DFT results

rock-salt MnO, based on the r²SCAN + U crystal structure by PBEsol with its own U and V -> local spin moment on Mn 4.26 μB; vs measured: ordered moment = 5 μB (for Mn, neutron diffraction)